Calculated properties

CeBiOS2 (space group R-3m) by r2SCAN+rVV10 => volumetric mass density 6.33 g cm⁻³, energy above the lowest-energy combination of other phases 58 meV/atom, cohesive energy 5.08 eV per atom
Ti3ZrN3 (space group No. 8) by r²SCAN => volumetric mass density 5.65 g cm⁻³, density of states at the Fermi energy 0.457 per eV per atom
TiMgO3 perovskite (space group No. 62) by HSE06 => volumetric mass density 4.088 g cm⁻³, mean nearest-neighbour (NN) spacing 1.963 Å, unit-cell edge length a 5.254 Å, cell parameter along the b axis 7.383 Å, c 5.033 Å, average Mg-site bond length (8 nearest neighbors) 2.308 Å; vs measured: TiMgO3 (geikielite, rhombohedral, R-3): density 3.896 g/cm³ (X-ray)
PaCo2Ga (space group Fm-3m) by r²SCAN => volumetric mass density 10.99 g cm⁻³, energy above the lowest-energy combination of other phases 111 meV/atom, cohesive energy 4.91 eV per atom, density of states at the Fermi energy 0.37 per eV per atom
SnIn2Ba2N4 (space group No. 11) by r²SCAN => volumetric mass density 5.70 g cm⁻³, energy above the lowest-energy combination of other phases 74 meV/atom, cohesive energy 3.90 eV per atom, density of states at the Fermi energy 0.27 per eV per atom
Sc2Cu11AuIn2 (space group I4/mmm) by GGA-PBEsol => volumetric mass density 8.989 g cm⁻³, mean nearest-neighbour (NN) spacing 2.670 Å, unit-cell edge length a 5.489 Å, c 14.91 Å, average Cu-site bond length (12 nearest neighbors) 2.705 Å
Nb3VO6(SO4)4 (space group P2) by r2SCAN+rVV10 => volumetric mass density 3.55 g cm⁻³, energy above the lowest-energy combination of other phases 18 meV/atom, cohesive energy 5.37 eV per atom
CsInO2 (space group Pbca) by r²SCAN => volumetric mass density 5.50 g cm⁻³, energy above the lowest-energy combination of other phases 3 meV/atom, cohesive energy 3.87 eV per atom
Ge33Te29Se7S31 glass (at.%) by r2SCAN+rVV10 (remark: a learned potential made the glass) => gravimetric density 4.154 g cm⁻³, Young's modulus E 20.141 GPa, average coordination number Z 2.670, average distance between bonded atoms 2.430 Å, formation energy E_f -0.126 eV per atom
(La2O3)0.818(HfO2)0.182 glass by r2SCAN+rVV10 (remark: a learned potential made the glass) => gravimetric density 6.528 g cm⁻³, Young's modulus E 80.720 GPa, mean cationic coordination number ⟨CN⟩ 6.342, average distance between bonded atoms 2.421 Å, formation energy E_f -3.678 eV per atom
Hf0.59La0.41O1.113N0.455 glass by r2SCAN+rVV10 (remark: a learned potential made the glass) => gravimetric density 8.072 g cm⁻³, Young's modulus E 109.050 GPa, mean cationic coordination number ⟨CN⟩ 6.025, average distance between bonded atoms 2.285 Å, formation energy E_f -3.100 eV per atom
Ag32MoY31 (space group No. 229) by r²SCAN => volumetric mass density 6.93 g cm⁻³, energy above the lowest-energy combination of other phases 37 meV/atom, cohesive energy 3.80 eV per atom, density of states at the Fermi energy 0.57 per eV per atom
PtHg (space group P4/mmm) by r²SCAN => volumetric mass density 18.66 g cm⁻³, energy above the lowest-energy combination of other phases 84 meV/atom, cohesive energy 3.07 eV per atom, density of states at the Fermi energy 0.24 per eV per atom
FeSc4Te (space group No. 15) by r²SCAN => volumetric mass density 4.57 g cm⁻³
SrPtO3 (space group P63cm) by r²SCAN => volumetric mass density 7.85 g cm⁻³, energy above the lowest-energy combination of other phases 17 meV/atom, cohesive energy 4.90 eV per atom
V12TiN3 (space group No. 2) by r²SCAN => volumetric mass density 6.05 g cm⁻³, energy above the lowest-energy combination of other phases 105 meV/atom, cohesive energy 5.27 eV per atom, density of states at the Fermi energy 0.75 per eV per atom
InCu2LaO5 (space group No. 33) by r²SCAN => volumetric mass density 6.32 g cm⁻³, energy above the lowest-energy combination of other phases 65 meV/atom, cohesive energy 4.98 eV per atom
SnOsSc2 (space group No. 123) by r²SCAN => volumetric mass density 8.32 g cm⁻³, cohesive energy 5.44 eV per atom, density of states at the Fermi energy 0.24 per eV per atom
Mo2ScCsO8 (space group No. 164) by r²SCAN => volumetric mass density 3.47 g cm⁻³, energy above the lowest-energy combination of other phases -27 meV/atom, cohesive energy 5.82 eV per atom
Zn2HfMg (space group No. 139) by r²SCAN => volumetric mass density 8.01 g cm⁻³, energy above the lowest-energy combination of other phases 19 meV/atom, cohesive energy 2.95 eV per atom, density of states at the Fermi energy 0.33 per eV per atom
Pt3B2 (space group No. 167) by r²SCAN => volumetric mass density 16.41 g cm⁻³, cohesive energy 6.13 eV per atom, density of states at the Fermi energy 0.129 per eV per atom
CrGeO3 (space group No. 51), spin polarisation off by rVV10 => volumetric mass density 5.274 g cm⁻³, mean nearest-neighbour (NN) spacing 1.905 Å
BeCuCsTe2 (space group No. 57) by r2SCAN+rVV10 => volumetric mass density 5.59 g cm⁻³, energy above the lowest-energy combination of other phases 14 meV/atom, cohesive energy 3.38 eV per atom
CaMn4Al8 (space group I4/mmm) by r²SCAN => volumetric mass density 3.81 g cm⁻³, energy above the lowest-energy combination of other phases 16 meV/atom, cohesive energy 3.66 eV per atom, density of states at the Fermi energy 0.44 per eV per atom